Q: What does DFT (HSE06) give for MnF3 (space group C2/c) (start: HSE06)?
A: The bandgap of the HSE06 calculation used as input to G0W0 is 2.55 eV.